First-principles data

WC gives CuAuSn₈ (#21) a unit cell volume (Z = 2) of 491.6 Å³. DFT-PBEsol gives Ga₄AlP₅ (#119) a unit cell volume of 403.2 Å³ and a number of formula units Z of 2. TPSSh predicts that LuInC₃N₆ (#146) has a unit cell volume (hexagonal axes, 33 atoms) of 478.2 Å³ and a volume per atom of 14.49 Å³. rVV10 predicts that C4H10N2O4 (P212121) has a unit cell volume of 631.9 Å³ and a number of formula units Z of 4.